Computed values

We ran r²SCAN on Sc7Si3 [#123] (remark: the magnetic order is undecided) and found that its magnetic moment per atom is 0.05 Bohr magnetons per atom.
We ran GGA-PBEsol on Sc3Cu4 [#139] (biaxially strained by -0.8% in the (001) plane) and found that its magnetic moment per atom is 0.08 Bohr magnetons per atom.
We ran LDA on Ti2MoTl [#123] and found that its magnetic moment per atom is 0.00 Bohr magnetons per atom.
We ran r²SCAN+U+rVV10 on NH4Fe3(SO4)2(OH)6 [#5] and found that its magnetic moment per atom is 0.00 Bohr magnetons per atom.